When the (110) surface of Ca2RhCuGa (Imm2) (ending in Ga over Ca and, on the other side, ending in Ca over RhCu) is calculated with DFT-r2SCAN, the mean specific surface energy is 1.10 J m⁻² and the average tensile surface stress (τ_11 + τ_22)/2 is 1.4 N/m.
We ran DFT-r2SCAN on Hf2Ni2InBi (I-42d) and found that its mean on-site interatomic force constant (IFC) for Hf is 166 N/m, its mean on-site interatomic force constant (IFC) for Ni is 147 N/m, its mean on-site interatomic force constant (IFC) for In is 155 N/m and its mean on-site interatomic force constant (IFC) for Bi is 182 N/m.